DFT results

Formula; Space group; System; Method; Remark; Result
Cd2ZnSTe2; Imm2; -; PET-MAD-S 1.6 (machine-learned potential); -; "directionally averaged lattice thermal conductivity κL at room temperature 3.656 W m-1 K-1; lattice thermal conductivity (κxx + κyy + κzz)/3 at room temperature with one isotope per element 3.722 W m-1 K-1"
CuPN2; I-42d; -; PBEsol; doubtful: two programs disagree under PBEsol; "directionally averaged lattice thermal conductivity κL at room temperature 15.61 W m-1 K-1; in-plane (⊥ c) lattice thermal conductivity at room temperature 14.21 W m-1 K-1; lattice thermal conductivity (κxx + κyy + κzz)/3 at room temperature with one isotope per element 15.68 W m-1 K-1"
ordered Mg0.5Zn0.5Se; R-3m; ε_biax = -2% in the (0001) plane; r²SCAN; doubtful; "directionally averaged lattice thermal conductivity κL at room temperature 1.740 W m-1 K-1; in-plane (⊥ c) lattice thermal conductivity at room temperature 1.777 W m-1 K-1; lattice thermal conductivity parallel to c (300 K) 1.664 W m-1 K-1; lattice thermal conductivity (κxx + κyy + κzz)/3 at room temperature with one isotope per element 1.752 W m-1 K-1"
NaRhO2; Fd-3m; -; PET-MAD-S 1.6 (machine-learned potential); -; "directionally averaged lattice thermal conductivity κL at room temperature 25.63 W m-1 K-1; lattice thermal conductivity (κxx + κyy + κzz)/3 at room temperature with one isotope per element 25.64 W m-1 K-1"
ordered Mg0.5Zn0.5O; Pmmn; -; r²SCAN; -; "directionally averaged lattice thermal conductivity κL at room temperature 13.29 W m-1 K-1; lattice thermal conductivity (κxx + κyy + κzz)/3 at room temperature with one isotope per element 13.52 W m-1 K-1"
ordered In0.25Ga0.25Al0.5N; R3m; -; PET-MAD-S 1.6 (machine-learned potential); -; "directionally averaged lattice thermal conductivity κL at room temperature 68.63 W m-1 K-1; in-plane (⊥ c) lattice thermal conductivity at room temperature 89.86 W m-1 K-1; lattice thermal conductivity (κxx + κyy + κzz)/3 at room temperature with one isotope per element 70.69 W m-1 K-1"